DFT results

r2SCAN+rVV10 with HSE06 band edges gives a S(Se) center in Ge4Se9 (Pca21) (site 4a at 0.18 0.54 0.81, in the growth that favours it most) a formation energy with Fermi level at valence band top (charge +2) of 0.94 eV and a formation energy with Fermi level at valence band top (charge 0) of -0.02 eV.
r2SCAN+rVV10 gives Cs2Li2NbTe4 (C222) a magnetic moment of 0.11 μB/atom.
DFT-r2SCAN predicts that Ti2Ga3 (P4/m) has a formation energy of -0.51 eV/atom.
DFT-r2SCAN gives Zr4AlC3 (P63/mmc) an absorption of a small sphere in water (400 to 700 nm) of 14 μm²/μm³ and an absorption of a small sphere in water (700 to 1350 nm) of 5.9 μm²/μm³.
r2SCAN+rVV10 gives Ti3Al(10-10) (P63/mmc) on ScN(100) (Fm-3m) (remark: this method failed a lab check: work of separation) a work of separation of 2.10 J/m².
DFT-PBEsol predicts that ScMnAsO (P4/nmm) (-0.5% biaxial strain in the (001) plane) (remark: without LO-TO splitting) has a highest zone-center phonon of 564 cm-1.
r2SCAN+rVV10 shifted to the HSE06 gap gives C20H18I4N4O2 (P-1) an onset of direct absorption at 10 per μm of 0.83 eV and an efficiency of an ideal solar cell 0.5 μm thick by direct absorption of 25.7 %.
DFT-r2SCAN gives the (110) surface of Sc4Pd3Cu (P4/mmm) (Sc4Pd3Cu termination above Sc4Pd3Cu) a work function of 3.58 eV.